DFT results

SnO(001) [P4/nmm] on ZnO(11-20) [P63mc] by r2SCAN+rVV10 → W_sep 0.789 J/m², smallest cross-interface atomic separation 2.70 Å, interfacial dipole -1.16 eV
hafnium bismuth phosphide (Hf6Bi2P) in P-62m, #189 by revTPSS → reflectivity at 589 nm 60.10 %, optical constant n at 589 nm 3.671, imaginary refractive index (589 nm) 3.870, optical constant n at 193 nm 1.908, imaginary refractive index (193 nm) 2.280
copper nickel oxide (Cu2Ni2O5) in C2/m, #12 by r2SCAN+U → largest site-resolved magnetic moment 1.57 μ_B, energy of the lowest non-ferromagnetic order relative to the ferromagnetic state -181 meV per magnetic atom
cerium neptunium oxide (Ce4NpO10) in I4/mmm, #139 by DFT-r2SCAN → shortest Np–O distance 2.34 Å, shortest Ce–O distance 2.35 Å
K4Nb8O34P4Si in P-4m2, #115, point defect F(O), site 2g at 0 0.5 0.75 by DFT-HSE06 (remark: By its imaginary polar vibration the perfect crystal would distort at 0 K, and these numbers are for the undistorted form) → ε(+1/0) − Ev 3.48 eV, Ec − ε(+1/0) 0.00 eV
COS2Y4 in P2/m, #10 by DFT-r2SCAN → electric field gradient Vzz at C -0.20 ×10²¹ V/m², electric field gradient asymmetry η at the carbon nucleus 0.62, electric field gradient Vzz at O 0.90 ×10²¹ V/m², electric field gradient asymmetry η at the oxygen nucleus 0.61, O quadrupolar coupling constant CQ (absolute value) 0.555 MHz, frequency of the uppermost O NQR line 0.157 MHz
yttrium vanadium aluminum nitride (Y2V4Al3N3) in C2/c, #15 by DFT-r2SCAN → ωp 1.57 eV, vF,rms 1.73 ×10⁵ m/s, λ × ρ0 39.5 ×10⁻¹⁶ Ω m², minimum plasma frequency 0.94 eV, ħω_p (max) 1.83 eV, best-axis ρλ 29.9 ×10⁻¹⁶ Ω m²
Sn3GeO6 in R3 by DFT-r2SCAN → density 5.26 g/cm3, signed distance to the hull of all other phases (positive above) 57 meV atom⁻¹, cohesive energy per atom 4.70 eV/atom
sodium gadolinium bromide (NaGdBr4) in P-1, #2 by r2SCAN+rVV10 → mean combined spin moment of each Gd atom and the polarization it induces 7 μ_B
AsBaGaO in P63mc, #186 by r2SCAN+SOC → S (undoped, 600 K) -742 uV/K, S (undoped, 900 K) -531 uV/K
Ag2AsLiO4 in I-4, #82 by DFT-r2SCAN → electric field gradient Vzz at Li -0.036 ×10²¹ V/m², electric field gradient asymmetry η at the lithium nucleus 0.00, Li quadrupolar coupling constant CQ (absolute value) 0.035 MHz, frequency of the uppermost Li NQR line 0.017 MHz, electric field gradient Vzz at As 0.26 ×10²¹ V/m², electric field gradient asymmetry η at the arsenic nucleus 0.00
silver iron sulfide (AgFeS2) in I-42d, #122 by HSE06 with independent particles → electronic contribution to the relative permittivity from HSE06 bands at the independent-particle level 7.51, HSE06 absorption coefficient at 248 nm 39.61 per μm
W-Cr-Mo compound W2Cr3Mo in Amm2, #38 by PET-OMat-S (machine-learned potential) → formation energy from the elements 0.1 eV/atom
OsC4O4Cl2 in P42/mnm by r2SCAN+SOC → spin-orbit-induced spin splitting in the valence band 0.00 meV, linear-in-k valence-band spin-splitting parameter 0.00 eV Å, magnitude of the conduction-band spin splitting 0.00 meV, spin-splitting coefficient αCB 0.00 eV Å
Rh-Pt-In compound Rh4Pt4In in I4/mmm, #139 by DFT-r2SCAN → 5p orbital population per In atom (occupied states) 2.1, EF-referenced center of mass of the occupied In 5p partial DOS -4.22 eV
zirconium iron germanide (ZrFeGe2) in P4/nmm, #129 by DFT-r2SCAN (remark: metallic, and in good metals electrons carry most of the heat) → B/G 1.59, longitudinal sound velocity 5.65 km s⁻¹, shear wave velocity 3.31 km s⁻¹, average acoustic velocity 3.67 km s⁻¹, Debye characteristic temperature 427 K, κ_min 1.0 W/mK